Simulation summary

[r²SCAN] Ag5BiF8 (space group I-4) (remark: signs depend on the cell's orientation): second-harmonic coefficient (d31) = -1.13 pm/V, second-harmonic coefficient (d14) = 0.20 pm/V